Computed values

Compound  Symmetry  Theory  Result
Ta3Mo3CN5  P2  DFT (r2SCAN)  cell volume V (Z = 1) 125.8 Å³
coesite-type PON  -  DFT (r2SCAN)  cell volume V (Z = 16) 493.9 Å³; volume per atom 10.29 Å³
NbO  Pm-3m  CHGNet 0.3.0 (machine-learned potential)  unit cell volume 77.62 Å³; number of atoms in the cell 6
MoSe3  P6_322  DFT (PBEsol)  unit cell volume 179.3 Å³; number of formula units Z 2
CsMgSb  P4/nmm  r²SCAN+rVV10  volume of the unit cell 214.1 Å³; number of formula units Z 2; volume per atom 35.68 Å³
Bi2Pd  I4/mmm  vdW-DF-C09  volume of the conventional unit cell 147.6 Å³; number of formula units Z 2; volume per atom 24.60 Å³
OsRuAl4  C2/m  DFT (PBE)  unit cell volume 167.8 Å³; number of formula units Z 2
Mn5Si2  C2/m  PET-OMat-S (machine-learned potential)  volume of the conventional unit cell 154.0 Å³; number of atoms in the cell 14
AlSc2In2N5  Imm2  PET-OMat-S (machine-learned potential)  conventional cell volume 231.6 Å³; number of atoms in the cell 20; volume per atom 11.58 Å³
LiScO2  R-3m  rigid-ion Morse (force field)  unit-cell volume (hexagonal axes) 154.4 Å³; number of atoms in the cell 12
ordered Sn0.25Ge0.75O2  Immm  DFT (PBEsol)  unit-cell volume (24 atoms) 243.2 Å³
TaRuP  Pnma  DFT (r2SCAN)  unit cell volume (Z = 4) 167.4 Å³